DFT results

- Cl₂Nd₂O₈Ti₃ in Pbcn: r²SCAN (remark: 4f levels left out) energy above the convex hull 0.0 meV atom⁻¹, D_calc 4.85 g/cm^3
- Mn3GeC in I4/mcm: r²SCAN percent a-axis strain at 1% volumetric strain 0.31, percentage change in lattice constant c for a volume change of 1% 0.38
- La₂RhSe in R-3m: r²SCAN+rVV10 wavelength of the reflectance dip 650 nm, reflectivity at the dip 32 %
- AuCa₂CuP₂ in P-6m2: HSE06 calculated direct gap E_g^dir 0.35 eV, calculated E_g (with SOC) 0.00 eV
- Bi₂Cu₂Nb₃ in I4/mmm: r²SCAN ΔH_f 0.08 eV per atom
- CuLa₂S₅Ti in Cmc2₁: r²SCAN electron effective mass for density of states calculations 2.1 m₀, effective conduction band density of states (300 K) 7.7e+19 per cm³, energy separation to the next conduction band of the same spin 0.02 eV, hole effective mass 3.9 m₀, hole density-of-states effective mass 8.9 m₀, 300 K effective density of valence-band states N_V 6.7e+20 per cm³
- MoO₉S₃ in Cc: r²SCAN+U m_e* at 9° from the (100) plane normal 2.1 m₀, electron effective mass m_e* at 9° from c 12 m₀, m_e* along b 15 m₀
- barium iron molybdenum oxide (Ba₂FeMoO₆) in Immm: r²SCAN+U energy above the convex hull 0.0 meV atom⁻¹, D_calc 6.44 g/cm^3
- Ba4TiRu3O12 in R-3m, at 7.5 GPa: r²SCAN highest spin magnetic moment among all atomic sites 1.105 μB
- ZnTiW(PO4)3 in R3c: r²SCAN+U Pugh's ratio B/G 3.65, longitudinal acoustic velocity 6.60 km s⁻¹, shear wave velocity 2.96 km s⁻¹, average acoustic velocity 3.34 km s⁻¹, Θ_D 427 K, theoretical minimum κ_L 1.3 W/mK
- AcGaS₃ in C2/m: r²SCAN+rVV10 average Bader charge of Ga 1.32 e, average Bader charge of Ac 2.13 e, average Bader charge of S -1.15 e
- Ga₂Mn₂Y in I4/mmm: PET-OMat-S (machine-learned potential) (remark: not the ground state) stiffness matrix element C44 61.14 GPa, ν_VRH 0.291
- P₂S₃Se₃Sn in R3: r²SCAN with spin–orbit coupling (remark: The undoped crystal's own electrons and holes change the coefficient by 10 μV/K or more up to 10¹⁸ per cm³ at 900 K, and the second set's often at heavier doping and lower temperature too. Those values hang on the gap, and on giving electrons and holes the same relaxation time. r2SCAN usually makes a gap too narrow. HSE06 gives these bands a gap of 1.51 eV) intrinsic Seebeck coefficient along the a axis at 600 K -194 μV K⁻¹, intrinsic Seebeck coefficient along the a axis at 900 K -82 μV K⁻¹, thermoelectric power of the undoped crystal parallel to the c axis at 600 K -874 μV K⁻¹, thermoelectric power of the undoped crystal parallel to the c axis at 900 K -585 μV K⁻¹
- half-Heusler AlGeLi, Li_{Al}: r²SCAN with HSE06 band edges trap level E_t − E_v (-/0) 0.02 eV, trap depth E_c − E_t (-/0) 0.40 eV, trap level E_t − E_v (2-/-) 0.08 eV, trap depth E_c − E_t (2-/-) 0.34 eV
- Ti3NbAl2 in P-3m1: r²SCAN+rVV10 B_0 133 GPa
- CaGaRh₂Sn in P4/nmm: r²SCAN imaginary part of the dielectric constant due to interband transitions at 0.5 eV 75, imaginary part of the dielectric constant due to interband transitions at 0.75 eV 51, imaginary part of the dielectric constant due to interband transitions at 1 eV 33, imaginary part of the dielectric constant due to interband transitions at 1.25 eV 27, imaginary part of the dielectric constant due to interband transitions at 1.5 eV 23, imaginary part of the dielectric constant due to interband transitions at 2 eV 17
- Hg₂P₄SiSn in I-4: Boltzmann equation in the hybrid HSE06 wave-like tunneling fraction of κ_L at 300 K from the Boltzmann transport equation with HSE06 1.91 %, κ_L,max/κ_L,min (HSE06, 300 K) 1.08, κ_L along the lowest-κ_L direction (HSE06, 300 K) 2.52 W/mK, mean phonon Γ/ω (HSE06, 300 K) 1.1 %, average lattice thermal conductivity at 300 K from the Boltzmann transport equation (HSE06) 2.66 W/mK
- Cu₄Y₅Zn in P4/mmm: r²SCAN bare conduction-electron plasma energy E_p 4.55 eV, smallest principal Drude plasma energy ħω_p 4.18 eV, lowest plasmon excitation energy 12.14 eV, plasmonic figure of merit −ε′/ε″ at 633 nm 0.22, solar absorptivity of the opaque material 41 %, T_vis of a 10 nm film 44 %
- BiBrMnSe₂ in Pnma, at T = 300 K: r²SCAN+rVV10 median phonon mean free path for heat conduction 14 nm, median group velocity v_g of the heat carriers 1.4 km s⁻¹, median lifetime of heat-carrying phonons 11 ps
- wollastonite-type calcium metagermanate, Pb_{Ge}: r²SCAN, against HSE06's band edges donor ionization energy ΔE_D from the conduction band edge 4.38 eV, E_A − E_V 3.71 eV, deepest defect energy level (above the VBM or below the CBM, whichever is closer) 1.71 eV
- BaMgPdSn2 in P4/nmm: r²SCAN partial DOS of Ba 5d states at E_F per eV and Ba atom 0.37, partial DOS of Pd 4d states at E_F per eV and Pd atom 0.27, partial DOS of Sn 5s states at E_F per eV and Sn atom 0.062, partial DOS of Sn 5p states at E_F per eV and Sn atom 0.59
- GaF3 in R-3c: r²SCAN mean force-constant self-term for Ga 362 N/m, mean force-constant self-term for F 156 N/m
- CaHMnP in P4/nmm: r²SCAN Curie-Weiss temperature θ_CW -3590 K
- MgZr2Ti in P4/mmm, neutral Ti interstitial, 36-atom cell, from the pure elements: HSE06 (remark: doubtful: it includes the strain energy of another functional's geometry) ΔE_f 2.12 eV
- Ag2InAlO4 in P-3m1, at 600 K: r²SCAN size of cubic forces relative to harmonic forces in per cent for classical thermal motion 24, four-phonon percentage of the total scattering rate of heat-carrying phonons 17, percentage contribution of tunneling to thermal conductivity 5
- AgCrF₆ in P-1: HSE06 calculated direct gap E_g^dir 2.45 eV
- Ag₂MgSnTe₄ in I-4: SevenNet-l3i5 (machine-learned potential) lowest ω_opt(Γ) (< 0 if imaginary) 28.18 1/cm
- (010)-oriented BaIn₂S₂Te₂ surface in Cccm, outermost layer a half-occupied layer of Ba, subsurface S: r²SCAN+rVV10 displacement of surface barium atoms away from the middle of the slab -0.43 angstrom
- Ca2CoTeO6 in P21/c: r²SCAN+U RMS atomic displacement (Ca, a axis, 298 K) 0.081 angstrom, rms vibrational amplitude of Ca in the b direction at 298 K 0.078 angstrom, root mean square atomic displacement (Ca, ∥ c, 298 K) 0.084 angstrom, RMS atomic displacement (Co, a axis, 298 K) 0.070 angstrom, rms vibrational amplitude of Co in the b direction at 298 K 0.072 angstrom, root mean square atomic displacement (Co, ∥ c, 298 K) 0.068 angstrom
- beta-HfMo2O8 in C2/c, +2% biaxial strain in the (001) plane: PET-MAD-S 1.6 (machine-learned potential) lowest ω_opt(Γ) (< 0 if imaginary) 63.80 1/cm
- P-phase copper(I) tetrathiomolybdate, P_{S}, at the chemical potential limit most favorable to the defect: r²SCAN+rVV10 with HSE06 band edges formation energy with the Fermi level at midgap 2.13 eV
- S₃Tl₄ in P2₁/c: r²SCAN+rVV10 B_0 28 GPa